Fe3Ni3Rh2 intermetallic (Pmmm) by r²SCAN → reflectance (450 nm) 62 %, reflectance (550 nm) 65 %, reflectance (633 nm) 64 %, reflectance (650 nm) 63 %
NbMoPt6 intermetallic (Pmm2) by r²SCAN → reflectance (450 nm) 62 %, reflectance (550 nm) 61 %, reflectance (633 nm) 59 %, reflectance (650 nm) 59 %
SrMg6Ge2 (P4/mmm) by r²SCAN → reflectance (450 nm) 68 %, reflectance (550 nm) 68 %, reflectance (633 nm) 65 %, reflectance (650 nm) 63 %
titanium rhodium nitride Ti4RhN2 (Cmcm) by r²SCAN → reflectance (450 nm) 47 %, reflectance (550 nm) 51 %, reflectance (633 nm) 58 %, reflectance (650 nm) 58 %